Compound & Space group & Case & Functional & Remark & Result \\
\hline
(NH4)2MoO4 & C2/m & - & r2SCAN+rVV10 & - & me* 4.30 m_0 \\
Ba2PdO3 (barium palladium oxide) & Immm, no. 71 & electron transport & HSE06 with spin–orbit coupling & - & Seebeck coefficient S at T = 600 K and doping concentration 1e+18 cm⁻³ -626 μV K⁻¹; Seebeck coefficient S at T = 600 K and doping concentration 1e+19 cm⁻³ -428 μV K⁻¹; Seebeck coefficient S at T = 600 K and doping concentration 1e+20 cm⁻³ -238 μV K⁻¹; Seebeck coefficient S at T = 600 K and doping concentration 1e+21 cm⁻³ -84 μV K⁻¹ \\
Sr2Al6O11 (strontium aluminum oxide) & Pnnm, no. 58 & strontium-site lanthanum, 4g site at (0.38, 0.64, 0), under growth conditions most favorable to the defect & r2SCAN with HSE06 band edges & further charges may be stable & defect formation energy at mid-gap -0.90 eV \\
ZrVB2 & Amm2 & - & r2SCAN & - & unscreened Drude plasma energy 2.76 eV; unscreened plasma energy (minimum over polarisation directions) 2.08 eV; lowest plasmon energy 20.82 eV; solar absorptivity of the opaque material 47 %; daylight transmittance of a 10 nm film 23 %; bandwidth of hyperbolic dispersion 0.00 eV \\